DFT results

Q: What does r2SCAN give for Mo5Fe (Cmmm)?
A: The average QTAIM charge of Mo is 0.02 e and the average QTAIM charge of Fe is -0.09 e.